First-principles data

We ran revTPSS on MnFe3 in Pm-3m and found that its volume of the unit cell (4 atoms) is 47.79 Å³. When K4O3 in P4/mbm is calculated with PBE, the unit cell volume (14 atoms) is 298.2 Å³. We ran PBE on ScSI in Pmmn and found that its unit-cell volume is 201.6 Å³ and its number of formula units Z is 2. We ran OFR2 on ScAuAg in I4mm and found that its unit cell volume (Z = 2) is 108.1 Å³ and its volume per atom is 18.01 Å³. When La2Ni3In5 in Cmc21 is calculated with r2SCAN, the volume of the unit cell (Z = 4) is 851.6 Å³ and the volume per atom is 21.29 Å³. When Al4Sb2Te2Se in Cm is calculated with r2SCAN+rVV10, the cell volume (36 atoms) is 1077 Å³. We ran r2SCAN on D022 titanium trialuminide and found that its unit-cell volume (8 atoms) is 125.0 Å³. We ran PBE on LaMoBO6 in P21 and found that its unit cell volume is 236.9 Å³ and its number of formula units Z is 2. We ran r2SCAN on In5AsP2SO2 in Pmm2 and found that its conventional cell volume (Z = 1) is 275.3 Å³ and its volume per atom is 25.03 Å³. We ran r2SCAN on gadolinium zirconate in Cc and found that its cell volume V is 585.2 Å³, its number of formula units Z is 4 and its volume per atom is 13.30 Å³. When karelianite (vanadium sesquioxide) is calculated with PBEsol (remark: doubtful), the conventional cell volume (hexagonal axes) is 281.9 Å³, the number of formula units Z is 6 and the volume per atom is 9.396 Å³. We ran EAM (force field) on L12 Fe3Pt in Pm-3m and found that its unit cell volume (Z = 1) is 47.73 Å³ and its volume per atom is 11.93 Å³.